DFT results

the study of doping limits (r²SCAN, against HSE06's band edges) gives zinc orthotitanate (Zn$_{2}$TiO$_{4}$) (space group P4$_{3}$22) an n-type doping limit (E$_{CBM}$ − E$_{F}$) of 0.48 eV and a p-type Fermi level limit above E$_{v}$ of 1.96 eV. the study of doping limits (r²SCAN+rVV10, against HSE06's band edges) predicts that BiSbSe3 (space group P21/c) has an n-type doping limit (E$_{CBM}$ − E$_{F}$) of 0.07 eV. the study of doping limits (r²SCAN, against HSE06's band edges) gives pyrite-type ZnSe2 (space group Pa-3) an n-type doping limit (E$_{CBM}$ − E$_{F}$) of 1.18 eV, a p-type Fermi level limit above E$_{v}$ of -0.32 eV and a max(n-type doping limit below CBM, p-type doping limit above VBM) of 1.18 eV. the study of doping limits (r²SCAN+rVV10, against HSE06's band edges) gives chalcopyrite CuAlS2 (space group I-42d) an n-type doping limit (E$_{CBM}$ − E$_{F}$) of 1.47 eV, a p-type Fermi level limit above E$_{v}$ of -0.29 eV and a min(n-type doping limit below CBM, p-type doping limit above VBM) of -0.29 eV. the study of doping limits (r²SCAN+rVV10, against HSE06's band edges) gives NaAlTe2 (space group I4/mcm) an n-type doping limit (E$_{CBM}$ − E$_{F}$) of 0.61 eV, a p-type Fermi level limit above E$_{v}$ of -0.32 eV and a max(n-type doping limit below CBM, p-type doping limit above VBM) of 0.61 eV. the study of doping limits (r²SCAN, against HSE06's band edges) predicts that cubic cadmium selenide (space group F$\bar{4}$3m) has an n-type doping limit (E$_{CBM}$ − E$_{F}$) of -1.00 eV and a p-type Fermi level limit above E$_{v}$ of -0.16 eV. the study of doping limits (r²SCAN, against HSE06's band edges) predicts that Zn$_{2}$GaO$_{2}$N (space group Cmc2$_{1}$) has an n-type doping limit (E$_{CBM}$ − E$_{F}$) of -0.73 eV and a p-type Fermi level limit above E$_{v}$ of 2.26 eV. the study of doping limits (r²SCAN, against HSE06's band edges) gives orthorhombic bismuth metasilicate (space group Cmc2$_{1}$) an n-type doping limit (E$_{CBM}$ − E$_{F}$) of 0.69 eV and a p-type Fermi level limit above E$_{v}$ of 1.22 eV.